Calculated properties

crystal & space group & theory & remark & enthalpy of formation [eV/atom] \\
\hline
Li2NbF6 & P-31m & SOGGA & doubtful: it includes the strain energy of another functional's geometry & -2.93 \\